First-principles data

Formula; Space group; Functional; Cell volume [Å³]; Number of formula units Z
monoclinic Ge2Te3; C2/m; r²SCAN; 761.2; 4